formula	space group	method	result
hexagonal Ir2 Mg3 Rh1 Y3	P-62m	DFT-r2SCAN	unscreened plasma energy of free electrons 3.35 eV; least unscreened plasma energy over polarisations 3.25 eV; plasmonic quality −ε1/ε2 at 633 nm 0.18; sunlight absorbed by an opaque piece 40 %; daylight through a 10 nm film 22 %; mean interband ε2 from 800 to 2500 nm 39
orthorhombic Pd3 Rh1 Zn4	Pmmm	DFT-r2SCAN	unscreened plasma energy of free electrons 5.63 eV; least unscreened plasma energy over polarisations 5.29 eV; plasmonic quality −ε1/ε2 at 633 nm 0.37; sunlight absorbed by an opaque piece 38 %; daylight through a 10 nm film 31 %; width of hyperbolic range 0.00 eV
Er6Ni2Ga	Immm	DFT-r2SCAN	unscreened plasma energy of free electrons 1.81 eV; least unscreened plasma energy over polarisations 1.63 eV; lowest plasmon 13.58 eV; plasmonic quality −ε1/ε2 at 633 nm 0.17; sunlight absorbed by an opaque piece 42 %; daylight through a 10 nm film 26 %
hexagonal B4 Ir3 Ti1	P6_3/m	DFT-r2SCAN	unscreened plasma energy of free electrons 2.68 eV; least unscreened plasma energy over polarisations 2.20 eV; sunlight absorbed by an opaque piece 48 %; daylight through a 10 nm film 20 %; width of hyperbolic range 0.00 eV; mean interband ε2 from 800 to 2500 nm 27
tetragonal Pd2 Zr1	I4/mmm	DFT-r2SCAN	unscreened plasma energy of free electrons 4.49 eV; least unscreened plasma energy over polarisations 3.55 eV; lowest plasmon 10.68 eV; sunlight absorbed by an opaque piece 51 %; daylight through a 10 nm film 36 %; width of hyperbolic range 0.00 eV
SrPtAl11	C2/m	DFT-r2SCAN	unscreened plasma energy of free electrons 6.08 eV; least unscreened plasma energy over polarisations 4.88 eV; lowest plasmon 15.24 eV; plasmonic quality −ε1/ε2 at 633 nm 0.82; sunlight absorbed by an opaque piece 21 %; daylight through a 10 nm film 12 %
orthorhombic Hf3 Zn5	Cmcm	DFT-r2SCAN	unscreened plasma energy of free electrons 3.44 eV; least unscreened plasma energy over polarisations 3.30 eV; lowest plasmon 14.99 eV; plasmonic quality −ε1/ε2 at 633 nm 0.44; sunlight absorbed by an opaque piece 41 %; daylight through a 10 nm film 34 %
orthorhombic La3 S2 Sn1	Immm	r2SCAN+rVV10	unscreened plasma energy of free electrons 3.19 eV; least unscreened plasma energy over polarisations 2.81 eV; lowest plasmon 11.87 eV; sunlight absorbed by an opaque piece 61 %; daylight through a 10 nm film 45 %; width of hyperbolic range 0.00 eV
orthorhombic Sc1 Y1 Zn10	Pmmm	DFT-r2SCAN	unscreened plasma energy of free electrons 5.07 eV; least unscreened plasma energy over polarisations 4.78 eV; lowest plasmon 12.58 eV; sunlight absorbed by an opaque piece 42 %; daylight through a 10 nm film 20 %; width of hyperbolic range 0.00 eV
orthorhombic Mo2 Ru1 Si1	Immm	DFT-r2SCAN	unscreened plasma energy of free electrons 5.77 eV; least unscreened plasma energy over polarisations 3.81 eV; lowest plasmon 23.66 eV; sunlight absorbed by an opaque piece 41 %; daylight through a 10 nm film 14 %; width of hyperbolic range 0.00 eV
monoclinic Au2 Cu2 Ga1	C2/c	DFT-r2SCAN	unscreened plasma energy of free electrons 6.67 eV; least unscreened plasma energy over polarisations 6.12 eV; lowest plasmon 12.58 eV; plasmonic quality −ε1/ε2 at 633 nm 1.5; sunlight absorbed by an opaque piece 25 %; daylight through a 10 nm film 35 %
tetragonal Fe6 Ir1 Si1	P4/mmm	DFT-r2SCAN	unscreened plasma energy of free electrons 4.94 eV; least unscreened plasma energy over polarisations 4.84 eV; lowest plasmon 17.65 eV; plasmonic quality −ε1/ε2 at 633 nm 0.28; sunlight absorbed by an opaque piece 37 %; daylight through a 10 nm film 21 %
monoclinic Ag2 Au3 In2	C2/m	DFT-r2SCAN	unscreened plasma energy of free electrons 7.68 eV; least unscreened plasma energy over polarisations 7.36 eV; plasmonic quality −ε1/ε2 at 633 nm 1.5; sunlight absorbed by an opaque piece 19 %; daylight through a 10 nm film 27 %; width of hyperbolic range 0.00 eV
monoclinic Mo1 Pt4 Rh1	C2/m	DFT-r2SCAN	unscreened plasma energy of free electrons 4.57 eV; least unscreened plasma energy over polarisations 4.16 eV; plasmonic quality −ε1/ε2 at 633 nm 0.31; sunlight absorbed by an opaque piece 27 %; daylight through a 10 nm film 9 %; width of hyperbolic range 0.00 eV
rhombohedral Ir1 Sn1 Sr1 Zn1	R3m	DFT-r2SCAN	unscreened plasma energy of free electrons 3.78 eV; least unscreened plasma energy over polarisations 1.92 eV; lowest plasmon 12.28 eV; plasmonic quality −ε1/ε2 at 633 nm 0.77; sunlight absorbed by an opaque piece 42 %; daylight through a 10 nm film 40 %
rhombohedral Ga1 Ge1 Ni1	R-3m	DFT-r2SCAN	unscreened plasma energy of free electrons 7.09 eV; least unscreened plasma energy over polarisations 6.86 eV; lowest plasmon 16.86 eV; sunlight absorbed by an opaque piece 34 %; daylight through a 10 nm film 24 %; width of hyperbolic range 0.00 eV
cubic Ag1 Pt1 Zn2	Fm-3m	DFT-r2SCAN	unscreened plasma energy of free electrons 8.53 eV; lowest plasmon 12.38 eV; plasmonic quality −ε1/ε2 at 633 nm 5.1; sunlight absorbed by an opaque piece 17 %; daylight through a 10 nm film 57 %; mean interband ε2 from 800 to 2500 nm 22
tetragonal Pd9 Ta2 Te1	P4/mmm	DFT-r2SCAN	unscreened plasma energy of free electrons 2.59 eV; least unscreened plasma energy over polarisations 1.86 eV; lowest plasmon 11.82 eV; sunlight absorbed by an opaque piece 42 %; daylight through a 10 nm film 14 %; width of hyperbolic range 0.00 eV
tetragonal Au4 Sc5 Zr1	P4/mmm	DFT-r2SCAN	unscreened plasma energy of free electrons 4.07 eV; least unscreened plasma energy over polarisations 2.42 eV; lowest plasmon 12.35 eV; plasmonic quality −ε1/ε2 at 633 nm 0.47; sunlight absorbed by an opaque piece 40 %; daylight through a 10 nm film 44 %
Mo2Ga4Al3	C2/m	DFT-r2SCAN	unscreened plasma energy of free electrons 3.23 eV; least unscreened plasma energy over polarisations 2.70 eV; lowest plasmon 17.47 eV; sunlight absorbed by an opaque piece 51 %; daylight through a 10 nm film 20 %; width of hyperbolic range 0.00 eV
Sr2Pd3AlGe4	P-4m2	DFT-r2SCAN	unscreened plasma energy of free electrons 4.80 eV; least unscreened plasma energy over polarisations 3.26 eV; lowest plasmon 13.21 eV; plasmonic quality −ε1/ε2 at 633 nm 0.54; sunlight absorbed by an opaque piece 39 %; daylight through a 10 nm film 43 %
rhombohedral Ca1 Cu9 La2	R-3m	DFT-r2SCAN	unscreened plasma energy of free electrons 3.02 eV; least unscreened plasma energy over polarisations 2.54 eV; lowest plasmon 11.42 eV; plasmonic quality −ε1/ε2 at 633 nm 0.72; sunlight absorbed by an opaque piece 31 %; daylight through a 10 nm film 28 %
cubic Cr2 Ir1	Fd-3m	DFT-r2SCAN	unscreened plasma energy of free electrons 4.52 eV; lowest plasmon 12.93 eV; sunlight absorbed by an opaque piece 32 %; daylight through a 10 nm film 8 %; mean interband ε2 from 800 to 2500 nm 71
cubic Al1 Fe1 Ni1 Ru1	F-43m	DFT-r2SCAN	unscreened plasma energy of free electrons 4.79 eV; lowest plasmon 18.94 eV; sunlight absorbed by an opaque piece 44 %; daylight through a 10 nm film 16 %; mean interband ε2 from 800 to 2500 nm 18
monoclinic Ag2 Au4 Sn3	C2/m	DFT-r2SCAN	unscreened plasma energy of free electrons 5.81 eV; least unscreened plasma energy over polarisations 4.22 eV; lowest plasmon 11.11 eV; plasmonic quality −ε1/ε2 at 633 nm 0.73; sunlight absorbed by an opaque piece 30 %; daylight through a 10 nm film 25 %
monoclinic N6 Nb1 Sc2 Zr3	C2/m	DFT-r2SCAN	unscreened plasma energy of free electrons 5.28 eV; least unscreened plasma energy over polarisations 4.01 eV; lowest plasmon 2.90 eV; width of clear window above plasmon 0.30 eV; plasmonic quality −ε1/ε2 at 633 nm 2.9; sunlight absorbed by an opaque piece 24 %
hexagonal C3 Ga1 Zr4	P6_3/mmc	DFT-r2SCAN	unscreened plasma energy of free electrons 3.24 eV; least unscreened plasma energy over polarisations 1.63 eV; sunlight absorbed by an opaque piece 49 %; daylight through a 10 nm film 27 %; mean interband ε2 from 800 to 2500 nm 24
orthorhombic Au3 Ba8 In2	Cmmm	DFT-r2SCAN	unscreened plasma energy of free electrons 2.42 eV; least unscreened plasma energy over polarisations 1.99 eV; lowest plasmon 8.54 eV; plasmonic quality −ε1/ε2 at 633 nm 0.28; sunlight absorbed by an opaque piece 50 %; daylight through a 10 nm film 52 %
orthorhombic Mg5 Pt1 Rh2	Pbam	DFT-r2SCAN	unscreened plasma energy of free electrons 3.74 eV; least unscreened plasma energy over polarisations 3.45 eV; lowest plasmon 13.64 eV; plasmonic quality −ε1/ε2 at 633 nm 0.15; sunlight absorbed by an opaque piece 38 %; daylight through a 10 nm film 26 %
orthorhombic Ca1 Si3 Sr1 Zn1	Fmmm	DFT-r2SCAN	unscreened plasma energy of free electrons 3.36 eV; least unscreened plasma energy over polarisations 2.19 eV; lowest plasmon 13.41 eV; sunlight absorbed by an opaque piece 57 %; daylight through a 10 nm film 51 %; width of hyperbolic range 0.07 eV
cubic Ir1 Pt1 Sc1 Zr1	F-43m	DFT-r2SCAN	unscreened plasma energy of free electrons 6.00 eV; lowest plasmon 10.24 eV; plasmonic quality −ε1/ε2 at 633 nm 1.1; sunlight absorbed by an opaque piece 37 %; daylight through a 10 nm film 55 %; mean interband ε2 from 800 to 2500 nm 28
rhombohedral Mg8 Pt6 Sb1	R-3	DFT-r2SCAN	unscreened plasma energy of free electrons 4.13 eV; least unscreened plasma energy over polarisations 3.46 eV; lowest plasmon 14.96 eV; plasmonic quality −ε1/ε2 at 633 nm 0.53; sunlight absorbed by an opaque piece 33 %; daylight through a 10 nm film 31 %